Simulation summary

| Crystal | Space group | Case | Theory | Remark | Result |
|---|---|---|---|---|---|
| Cu3Si (copper silicide) | P6_3/mmc, #194 | (0001) surface plane | r²SCAN | on (0001), C next to Cu, O to Cu and Si | energy of CO2's fragments side by side in r2SCAN -0.06 eV |
| C12H8MnN8 | P2_1, #4 | - | r2SCAN+rVV10 | - | log moment slope with log volume 0.02; hydrostatic bulk modulus 16.2 GPa |
| CuMgCr4Se8 (copper magnesium chromium selenide) | F-43m, #216 | - | r²SCAN | - | states at the Fermi level 0.38 per eV per atom |
| TlPd3O4 (thallium palladium oxide) | Fm-3m, #225 | at T = 300 K | r²SCAN | - | frequency below which heat is carried in 100 nm grains (50%) 123 cm-1; frequency below which heat is carried in 100 nm grains (90%) 394 cm-1 |
| B3N2As | R32 | - | HSE | - | calculated band gap 1.91 eV |
| HfNiSi3 | P2/m | -0.8% biaxial strain in the (100) plane | HSE | - | density of states within about 0.2 eV of the Fermi level 0.142 states/eV per atom; energy relative to the unstrained cell 2.191 meV/atom; mean in-plane stress, positive in tension -2.934 GPa |
| YCo12B6 | R-3m | - | r²SCAN | - | density 7.71 g/cm³; energy above competing phases 24 meV/atom; cohesive energy 5.40 eV/atom; states at Fermi level 0.58 per eV per atom |
| SnGe3O8 | Immm | interstitial Ge | HSE | further charges may be stable | transition level above valence band (+4/+2) 2.17 eV; transition level below conduction band (+4/+2) 1.13 eV; transition level above valence band (+2/+1) 3.23 eV; transition level below conduction band (+2/+1) 0.07 eV; transition level above valence band (+1/0) 3.28 eV; transition level below conduction band (+1/0) 0.02 eV |
| monoclinic AlNbO4 | C2/m | Mg on Al's site, in the growth that favours it most | r2SCAN with HSE06 band edges | further charges may be stable | formation energy with Fermi level in mid gap 1.16 eV |
| Zr2N2S | P-3m1 | (20-21) surface | r²SCAN | - | surface energy 1.27 J/m2 |
| amorphous InGaZnO4 | - | interstitial Pt, mean over sites | HSE | this method failed its lab check; a learned potential made the glass; only 2 of 6 sites gave a value | effective correlation energy U (charge 0) 1.23 eV |
| HfMn6Si6 | P6/mmm | - | r²SCAN | - | sizes of spin moments (with spin-orbit coupling, Mn) 2.19 μB |
| CaHfP2O8 | P-3m1, #164 | - | r²SCAN | - | hole mass (in the ab plane) 10 m_e; hole mass (along c) 6.3 m_e |
| Na2Hf(OH)6 | R-3 | (10-11) surface, ending in H over O and Na | r2SCAN+rVV10 | - | tensile surface stress averaged over directions 0.1 N/m |
| Cd8Te7Se | F-43m, #216 | point defect Se_{Cd}, atomic position 16e: 0.13, 0.13, 0.13 | HSE | further charges may be stable | zero phonon line (electron capture at charge +1) 1.12 eV; relaxation energy (electron capture at charge +1) 0.49 eV; mean phonon energy (electron capture at charge +1) 17 meV; lower bound on the Huang Rhys factor (electron capture at charge +1) 29.1; classical barrier to nonradiative capture (electron capture at charge +1) 0.20 eV; emission peak if radiative (electron capture at charge +1) 0.63 eV |
| intermetallic Ba3Mg2Ag4Zn2 | P-3m1, #164 | - | r²SCAN | - | interband ε2 (0.5 eV) 75; interband ε2 (0.75 eV) 38; interband ε2 (1 eV) 32; interband ε2 (1.25 eV) 25; interband ε2 (1.5 eV) 20; interband ε2 (2 eV) 11 |